Computed values

We ran r²SCAN+rVV10 on Ba6AuAs2N in #14 and found that its states at the Fermi level per eV per atom of its element (Ba 5d) is 0.23, its states at the Fermi level per eV per atom of its element (Au 5d) is 0.011, its states at the Fermi level per eV per atom of its element (As 4s) is 0.011, its states at the Fermi level per eV per atom of its element (As 4p) is 0.041 and its states at the Fermi level per eV per atom of its element (N 2p) is 0.063.

When La2Pd3ZnAl4 in P-4m2 is calculated with DFT-r2SCAN, the resistivity times mean free path along worst axis is 23.5 ×10⁻¹⁶ Ω m².